HfZr₂In in P4/mmm, No. 123
functional: r²SCAN
C_abs/V of a small sphere in water (400–700 nm): 15 μm²/μm³
C_abs/V of a small sphere in water (700–1350 nm): 4.3 μm²/μm³

Zr₂RuGa₃ in P6₃/mmc, No. 194
functional: PET-OMat-S (machine-learned potential)
heat of formation: -0.59 eV/atom

SrCa₂Zn in P4mm, No. 99
functional: r²SCAN
C_abs/V of a small sphere in water (400–700 nm): 56 μm²/μm³
C_abs/V of a small sphere in water (700–1350 nm): 5.2 μm²/μm³

Cu₂ZnHfS₄ in I4̄2m, No. 121
functional: r²SCAN
band gap pressure coefficient: 17.0 meV/GPa
calculated ∂Eg/∂(ln V): -1.37 eV
calculated direct band gap deformation potential ∂Eg,dir/∂ln V: -1.37 eV
bulk modulus of elasticity: 80.5 GPa

Cs2CuScBr6 in Fm-3m
functional: r²SCAN+rVV10
me*: 4.80 m0

anti-K2NiF4-type Ca₄Bi₂O, tellurium atom occupying a bismuth lattice site (Te(Bi))
functional: r²SCAN+rVV10 with HSE06 band edges
(0/+1) donor level above the valence band: 1.42 eV
(0/+1) donor level below the conduction band: 0.01 eV

Ba₂ZnO₃ in C2/c, No. 15, holes
functional: r²SCAN+SOC
maximum power factor divided by relaxation time at 300 K: 14 ×10¹⁰ W/(m K² s)
maximum power factor divided by relaxation time at 600 K: 19 ×10¹⁰ W/(m K² s)
maximum power factor divided by relaxation time at 900 K: 20 ×10¹⁰ W/(m K² s)

Pm3̄m TiIr₃ (110)/F4̄3m SiGe (110) interface
functional: r²SCAN+rVV10 with HSE06 band edges
remark: this method failed a lab check: a barrier's change between two metals on one substrate
n-type Schottky barrier: 0.81 eV
p-type Schottky barrier: 0.20 eV

CaFeZnP in P4/nmm, No. 129
functional: r²SCAN
magnetization M: 0.00 μB/atom

manganese disulfide in R3̄m, No. 166
functional: rev-vdW-DF2+SOC
magnetization M: 0.98 μB/atom

(104)-oriented Mn₃FeCo₄ surface in P4/mmm, No. 123
functional: r²SCAN
WF: 4.43 eV

HfCu5Au6 in Immm
functional: r²SCAN
average Bader volume of Hf: 12.2 Å³
average Bader volume of Cu: 11.3 Å³
average Bader volume of Au: 19.2 Å³

YPd₈Cu₄ in I4/mmm, No. 139
functional: r²SCAN
remark: metallic, and in good metals electrons carry most of the heat
B/G ratio: 3.04
longitudinal speed of sound: 4.76 km s⁻¹
transverse elastic wave velocity vt: 2.28 km s⁻¹
Debye sound velocity vD: 2.56 km s⁻¹
Debye temp.: 310 K
minimum phonon thermal conductivity: 0.86 W/(m·K)

Ti₆TaBi in Amm2, No. 38
functional: r²SCAN
magnetization M: 0.00 μB/atom

C₁₀H₂₁NO₃ in P2₁, No. 4
functional: r²SCAN+rVV10
average Bader volume of C: 7.9 Å³
average Bader volume of H: 5.5 Å³
average Bader volume of O: 16.0 Å³
average Bader volume of N: 6.3 Å³

BaAu₂P₄ in Fddd, No. 70, oxygen atom occupying a phosphorus lattice site (O(P)), in the growth that favours it most
functional: r²SCAN with HSE06 band edges
formation energy with the Fermi level at midgap: 3.04 eV